Computed values

Formula	Space group	System	Method	Remark	Result
tetragonal Ba2Y2Bi2S	I4/mmm	-	r2SCAN+rVV10	-	S quadrupolar coupling constant C_Q (absolute value) 3.89 MHz; highest nuclear quadrupole resonance frequency of sulfur 1.94 MHz
triclinic MoWIn2O8	P-1	-	PBEsol	doubtful	E_f -1.87 eV/atom
orthorhombic Y3AlC3	Pmma	-	r2SCAN+rVV10	-	E_f -0.53 eV/atom
tetragonal CdMoTeO6	P-42_1m	nitrogen on the oxygen site, Wyckoff position 4e at (0.28, 0.78, 0.79)	HSE06	further charges may be stable	charge-state transition level (+3/-1) referenced to the VBM 1.51 eV; charge-state transition level (+3/-1) under the CBM 2.82 eV
monoclinic Sr2CeIrO6	P2_1/c	-	PBEsol+U	-	ω_LO,max 638 cm⁻¹
tetragonal WS	I4_1md	constrained to the NbS lattice	r2SCAN	-	resistivity–mean free path product in the basal plane 7.132 10⁻¹⁶ Ω m²; c-axis resistivity–mean free path product 14.63 10⁻¹⁶ Ω m²
trigonal ScAl2F9	P-3m1	-	r2SCAN	-	distance to the convex hull 15 meV per atom; E_coh per atom 5.58 eV/atom; mass density 2.85 g/cm3
CsPuSe2	R-3m	-	r2SCAN+rVV10	-	calculated band gap 0.33 eV
tetragonal Ti2FeIr2CuIn2	P-4m2	-	r2SCAN	-	Néel transition temperature 664 K; magnetic transition temperature (MFA) 857 K; magnon band width 363 meV
orthorhombic PbSiC2	Pmm2	at 1 GPa	LDA	doubtful	average Fermi velocity 6.825 10⁵ m/s
monoclinic CsTl2TiBr6	C2/m	-	r2SCAN+U+rVV10	-	density-of-states mass of conduction electrons 7.8 m_0; conduction-band effective DOS at 300 K 5.4e+20 cm^-3; energy difference from the first conduction band to the next with the same spin 0.00 eV; hole effective mass m_p* 6.0 m_0; hole DOS effective mass 7.1 m_0; valence band effective density of states N_v at 300 K 4.7e+20 cm^-3
tetragonal Ag2CdSiO4	I-4	-	r2SCAN	-	pressure derivative of the band gap 1.9 meV/GPa; calculated volume deformation potential of the band gap a_V -0.18 eV; calculated V(∂E_g^dir/∂V) -1.04 eV; bulk modulus under hydrostatic loading 99.2 GPa
minyulite (KAl2(PO4)2(OH)·4H2O)	-	-	r2SCAN+rVV10	-	mass-specific isochoric heat capacity at 298 K 0.946 kJ/(kg K)
orthorhombic BaP10	Cmc2_1	sodium on the barium site, 1-in-6 replacement	HSE06	-	calculated largest eigenvalue gap in the neighborhood of the Fermi level 1.872 eV; calculated E_gap (HOMO-LUMO) 0.000 eV
tetragonal Ba2IrH5	I4mm	-	r2SCAN	-	distance to the convex hull 1 meV per atom; E_coh per atom 3.53 eV/atom; mass density 5.98 g/cm3; formation energy per atom including spin-orbit coupling -0.668 eV/atom
triclinic Cu3Cr4(PO4)6	P-1	-	r2SCAN+U	-	bulk modulus 146 GPa